DFT results

formula	symmetry	method	result
Zr<sub>2</sub>PtSi<sub>2</sub>	P4/mbm	r2SCAN meta-GGA	unit cell volume 168.1 Å³; number of atoms in the cell 10
neodymium rhodium carbide (NdRh3C)	Pm-3m	r2SCAN meta-GGA	unit cell volume (5 atoms) 74.40 Å³
ZnSe	R3m	Stillinger-Weber (force field)	unit cell volume (hexagonal axes, 18 atoms) 409.9 Å³
Pd5SbSe2	I4/mmm	r²SCAN+rVV10	unit cell volume 293.4 Å³; number of formula units Z 2